Simulation summary

Rb3Cd2Cl7 (I4/mmm), electrons / r2SCAN with spin–orbit coupling / maximum PF/τ at 300 K: 3.7 ×10¹⁰ W/(m K² s) / maximum PF/τ at 600 K: 8.5 ×10¹⁰ W/(m K² s) / maximum PF/τ at 900 K: 13 ×10¹⁰ W/(m K² s)
Bi2IrO6 (Pc), (010) surface, ending in O over O and O / DFT-r2SCAN / electron work function: 5.96 eV
monoclinic Pu2URb2S6 (C2/m) / DFT-HSE06 / theoretical direct band gap: 2.40 eV
tetragonal Al2ZnZr (P4/mmm) / DFT-r2SCAN / density ρ: 5.23 g/cc / decomposition energy (negative if stable): -15 meV/atom / cohesive energy per atom: 4.10 eV/atom / density of states at the Fermi level: 0.23 per eV per atom
tetragonal Au5MgBaSi2 (P4/mmm) / DFT-r2SCAN / theoretical VBM–CBM gap: 0.00 eV
tetragonal ZnSr2Te2F2 (P-4m2), +3.6% (100) biaxial strain / DFT-PBEsol (remark: doubtful) / static k value: 14.6
rhombohedral Be2SrCs2F8 (R-3m) / r2SCAN0 / theoretical direct gap Eg,dir: 10.35 eV
Ge-I, substitutional Ta atom / r2SCAN with HSE06 band edges (remark: further charges may be stable) / number of unpaired electrons per defect of charge +1: 0.00 / number of unpaired electrons per defect of charge 0: 1 / number of unpaired electrons per defect of charge -1: 2
AgMg2InSe4 (I-42m), holes / r2SCAN with spin–orbit coupling / maximum PF/τ at 300 K: 14 ×10¹⁰ W/(m K² s) / maximum PF/τ at 600 K: 36 ×10¹⁰ W/(m K² s) / maximum PF/τ at 900 K: 46 ×10¹⁰ W/(m K² s)
BaCa2ZnO4 (Cmcm) / DFT-r2SCAN / shear modulus μ: 57.7 GPa / Young's modulus of elasticity: 146 GPa / Poisson's ratio ν: 0.27 / density ρ: 4.84 g/cc / bulk modulus B: 104 GPa / universal anisotropic index: 0.22
rhombohedral PdNi3Tl4O14 (R-3m), temperature: 300 / r2SCAN+U / maximum directional κL at 300 K from the r2SCAN+U phonon Boltzmann transport equation: 4.56 W/(m K) / orientation-averaged κph at 300 K with all elements monoisotopic (Boltzmann transport, r2SCAN with a Hubbard U correction): 4.47 W/(m K) / four-phonon contribution to the total scattering rate of heat-carrying phonons at 300 K (BTE, r2SCAN+U): 16.5 % / thermal-conductivity-weighted median phonon mean free path Λ50 at 300 K (Boltzmann transport, r2SCAN with Hubbard U): 23.6 nm / BTE-calculated LTC along the a axis at 300 K using r2SCAN+U: 4.39 W/(m K) / lattice thermal conductivity along the b axis at 300 K (BTE, r2SCAN+U): 4.39 W/(m K)
trigonal ZrInTe2 (P-3m1) / r2SCAN+rVV10 / ε1 at 633 nm: 1.7 / imaginary relative permittivity (2nk) at 633 nm: 10
GaAl5P5Sb (P3m1) / PET-OMat-S (machine-learned potential) / ΔHf: -0.48 eV/atom
cubic Ca3SrO4 (Pm-3m), Sr-site La, at the allowed chemical potentials that minimize its formation energy / r2SCAN with HSE06 band edges / formation energy at the VBM for charge state +1: -4.13 eV / formation energy at the VBM for charge state 0: 0.87 eV
(21-31)-oriented rhombohedral TaLa6O12 surface (R-3), outermost layer O, subsurface O and 2 O / DFT-r2SCAN / isotropic surface stress f (tensile positive): 1.0 N/m
orthorhombic PtRhV2 (Cmmm) / DFT-r2SCAN / volume per atom: 13.7 Å3/atom
Ta2O5-HfO2 glass (48.1 mol% Ta2O5, balance HfO2) / r2SCAN+rVV10 (remark: a learned potential made the glass) / specific heat capacity in the harmonic approximation at 500 K: 0.336 J g⁻¹ K⁻¹ / specific heat capacity in the harmonic approximation at 600 K: 0.349 J g⁻¹ K⁻¹
monoclinic PrLiO2 (P2_1/c), Pr-site Nd, at the allowed chemical potentials that minimize its formation energy / r2SCAN with HSE06 band edges / formation energy at the VBM for charge state 0: 0.04 eV / formation energy at the VBM for charge state -2: 10.64 eV
triclinic C8H6O4S2W (P-1), under an applied pressure of 3 GPa / rev-vdW-DF2 / effective mass of electrons: 3.02 m₀
orthorhombic GaCuSc (Pnma) / DFT-r2SCAN / average Bader volume of Sc: 11.5 Å^3 / average Bader volume of Cu: 17.9 Å^3 / average Bader volume of Ga: 19.7 Å^3
I4/mmm hafnium dihydride (101) on top of Pm-3m ruthenium aluminide (110) / r2SCAN+rVV10 / work of separation per unit area: 3.67 J/m^2 / shortest interfacial contact distance: 1.77 Å / junction contact potential: -1.09 eV
(131)-oriented orthorhombic NiTmSi2 surface (Cmcm) / RPBE / E_ads(H) from RPBE: -0.10 eV / E_ads(S) from RPBE: -1.86 eV / ΔE_H* − ΔE_S* (RPBE): 1.76 eV
Sc3ReO (C2/m) / the bands' velocities (r2SCAN, with PBEsol's spin-orbit correction) / r2SCAN plasma energy including any spin-orbit correction: 2.43 eV
Y5Ta2O12 (C2/m) / DFT-r2SCAN / density ρ: 6.51 g/cc / decomposition energy (negative if stable): 37 meV/atom / cohesive energy per atom: 7.35 eV/atom / density of states at the Fermi level: 0.06 per eV per atom
Sr3MoO6 (P21/c), O vacancy, site 4e at 0.18 0.05 0.28 / r2SCAN with HSE06 band edges (remark: further charges may be stable; From another starting structure this defect rearranged the whole cell, so a lower form exists, its energies are upper limits, and its levels may be wrong) / full width at half maximum of the emission band at 300 K for hole capture at charge +1: 0.64 eV
cubic Cd3Zr (Pm-3m) / DFT-r2SCAN / wavelength of the dip in reflectivity: 450 nm / R at the reflectance dip: 37 %
orthorhombic In6Cu6Y (Immm) / DFT-r2SCAN / wavelength of the dip in reflectivity: 670 nm / R at the reflectance dip: 58 %
orthorhombic SnZn2AgSr (Imm2) / DFT-r2SCAN / (ρλ)_max (worst transport axis): 17.1 ×10⁻¹⁶ Ω m²
Pm-3n Mo3Ga(111) on top of P6_3/mmc holmium(0001) / r2SCAN+rVV10 / work of separation per unit area: 3.77 J/m^2 / shortest interfacial contact distance: 2.95 Å / junction contact potential: 0.69 eV
trigonal SnSrTeO6 (P312) / DFT-r2SCAN / C11: 229 GPa / C12: 109 GPa / C13: 52.9 GPa / C33: 104 GPa / C44: 41.3 GPa / C15: -14.8 GPa
trigonal PbAs2O6 (P-31m), free carriers (electrons) / r2SCAN with spin–orbit coupling / 600 K Seebeck coefficient when doped to 1e+18 carriers per cubic centimeter: -458 μV K⁻¹ / 600 K Seebeck coefficient when doped to 1e+19 carriers per cubic centimeter: -264 μV K⁻¹ / 600 K Seebeck coefficient when doped to 1e+20 carriers per cubic centimeter: -101 μV K⁻¹
monoclinic Au2CaSb2 (P2_1/m) / r2SCAN+rVV10 / mean atoms-in-molecules (AIM) charge on Ca: 1.47 e / mean atoms-in-molecules (AIM) charge on Au: -0.72 e / mean atoms-in-molecules (AIM) charge on Sb: -0.02 e